tetragonal Th2Tl3 [P4/m]; r2SCAN; total spin moment per formula unit 0.00 μB
Hf2Cu3Ga [R-3m]; PBEsol+SOC (remark: doubtful: a missing or small moment may come from starting with too little spin, or none); total spin moment 0.00 μB/formula unit
monoclinic Fe7Co4Ga [C2/m]; r2SCAN; magnetic moment 25.82 μB per formula unit
orthorhombic ZrFe2OsB2 [Cmmm]; WC (remark: another spin order may be lower); magnetic moment 2.20 μB/formula unit